Q: What does r²SCAN give for trigonal Bi3Ba2RbO9 in P-3m1?
A: The magnetic moment per formula unit is 0.00 μB.

Q: What does optB86b-vdW give for trigonal V2STe2 in P3m1?
A: The magnetic moment per formula unit is 0.00 μB.

Task: estimate the r2SCAN+rVV10 result for trigonal CaLiTeI in P-3m1.
Answer: magnetic moment per formula unit 0.00 μB

Q: What does r2SCAN+U give for Au2RuO6 in P-4n2?
A: The magnetic moment per formula unit is 0.00 μB.

Task: estimate the r²SCAN result for monoclinic Ti2CoY2N5 in C2/m.
Answer: magnetic moment per formula unit 0.06 μB

Q: What does r²SCAN give for rhombohedral SmBN2 in R-3c (remark: 4f moments left out)?
A: The magnetic moment per formula unit is 0.00 μB.

Q: What does r2SCAN+rVV10 give for trigonal Hf4Ga4N4S3 in P-3m1?
A: The magnetic moment per formula unit is 0.00 μB.

Task: estimate the PBE+D3 result for Heusler VRu2Si (remark: in its own antiferromagnetic order).
Answer: magnetic moment per formula unit 0.00 μB

Task: estimate the HSE06 result for monoclinic RuMnNa2O4 in P2/m.
Answer: magnetic moment per formula unit 0.00 μB

Task: estimate the r²SCAN result for hexagonal AlFe3Sc2 in P6_3/mmc.
Answer: magnetic moment per formula unit 0.00 μB

Task: estimate the LDA result for 1T-CrS2.
Answer: magnetic moment per formula unit 2.05 μB

Task: estimate the HSE06 result for cubic MgLiN in F-43m.
Answer: magnetic moment per formula unit 0.00 μB

Q: What does r²SCAN give for LaAgO2 in P3m1?
A: The magnetic moment per formula unit is 0.00 μB.

Q: What does r²SCAN give for orthorhombic Ga2RhCa in Cmcm?
A: The magnetic moment per formula unit is 0.00 μB.

Task: estimate the r²SCAN result for tetragonal Ni31Cr in I4/mmm.
Answer: magnetic moment per formula unit 25.11 μB

Q: What does r2SCAN+U give for triclinic CoMoO3(SeO3)·H2O in P-1?
A: The magnetic moment per formula unit is 0.00 μB.